YPt3Al2 (P6_3/mmc) by DFT-r2SCAN → enthalpy of formation -1.26 eV/atom